DFT results

monoclinic Nb₂TaRb₃O₉ (No. 8) by DFT-r2SCAN => unit cell volume 411.9 Å³, number of atoms in the cell 30
monoclinic CoNb₂Ge (No. 11) by DFT-r2SCAN => cell volume (8 atoms) 124.8 Å³
tetragonal CdPbS₂ (No. 123) by rVV10 => volume of the unit cell (4 atoms) 97.90 Å³
3C-GaP by DFT-r2SCAN => unit cell volume 162.1 Å³, number of atoms in the cell 8
tetragonal NiGe₂ (No. 127) by DFT-r2SCAN => cell volume V 269.1 Å³, number of atoms in the cell 18
tetragonal WTiLi₂O₆ (No. 83) by r²SCAN+rVV10 => cell volume (10 atoms) 104.8 Å³, volume per atom 10.48 Å³
hexagonal Ga₃InN₄ (No. 186) by DFT-r2SCAN => unit cell volume 197.3 Å³, number of formula units Z 2
rhombohedral Cu₂AcLaO₆ (No. 155) by r²SCAN+U => unit cell volume (hexagonal axes, 30 atoms) 354.6 Å³
ZrSiGe2 (P-4m2) by SevenNet-l3i5 (machine-learned potential) (remark: doubtful: it relaxed to a cell whose proportions differ from the given one's by over 8%) => cell volume (Z = 1) 96.52 Å³
tetragonal GaAgSe₂ (No. 115) by r²SCAN+rVV10 => volume of the conventional unit cell (4 atoms) 97.72 Å³, volume per atom 24.43 Å³
Nb2Se (P4/nmm) by DFT (LDA) => cell volume (Z = 2) 109.2 Å³
trigonal Mo₂SSe₂Te (No. 156) by rev-vdW-DF2 => volume of the unit cell (6 atoms) 125.7 Å³, volume per atom 20.95 Å³
monoclinic InAg₈Au₂Sb (No. 12) by r²SCAN+D3(BJ) => cell volume (24 atoms) 429.9 Å³
monoclinic SnAgAsTe₃ (No. 11) by r²SCAN+rVV10 => unit cell volume 339.0 Å³, number of atoms in the cell 12
orthorhombic InAl₃Mn₂ (No. 69) by DFT-HSE06 (remark: doubtful) => unit cell volume (24 atoms) 466.5 Å³, volume per atom 19.44 Å³
trigonal SnSiGe₂ (No. 156) by DFT-r2SCAN => unit cell volume 99.76 Å³, number of formula units Z 1
trigonal Ga₆PAs₅ (No. 156) by DFT-PBEsol => volume of the conventional unit cell 266.8 Å³, number of formula units Z 1
rhombohedral NbTi₇C₄ (No. 160) by DFT-PBE => conventional cell volume (hexagonal axes, Z = 3) 486.4 Å³
HfWSe8 (P422) by RPBE => unit cell volume (10 atoms) 243.0 Å³
L10 FeNi by DFT-r2SCAN => unit cell volume (2 atoms) 22.32 Å³
hexagonal AlTi₄MgN₂ (No. 187) by DFT-r2SCAN => volume of the conventional unit cell 110.3 Å³, number of atoms in the cell 8
Mg3Cd2Se5 (I-4m2) by vdW-DF-cx => unit cell volume (20 atoms) 545.9 Å³, volume per atom 27.29 Å³
tetragonal InAlLi₂Te₄ (No. 82) by DFT-PBEsol => unit cell volume 496.0 Å³, number of formula units Z 2
corundum-type Ti₂O₃ (No. 167) by SevenNet-0 (machine-learned potential) => unit-cell volume (hexagonal axes) 316.8 Å³, number of atoms in the cell 30